| Compound | Symmetry | Theory | V_zz at the Ga nucleus [×10²¹ V/m²] | Asymmetry parameter of the electric field gradient at Ga | Magnitude of the Ga quadrupole coupling constant [MHz] | Highest nuclear quadrupole resonance frequency of gallium [MHz] |
|---|---|---|---|---|---|---|
| Ba2GaNbO6 | #166 | r2SCAN | 1.26 | 0.00 | 5.20 | 2.60 |